{"compound": "CuPdS2", "space_group": "Pmna", "method": "DFT (r2SCAN)", "unit-cell volume [Å³]": 146.7, "number of formula units Z": 2}